First-principles data

1. PdK₂S₂ in Pbam, #55: PBEsol cell volume (10 atoms) 238.7 Å³, volume per atom 23.87 Å³
2. TlFeO(CO3) in P-62m: r2SCAN+U conventional cell volume (Z = 3) 274.3 Å³